Compound, Symmetry, Theory, B0 [GPa]
MgSnO3, R3c, r²SCAN, 175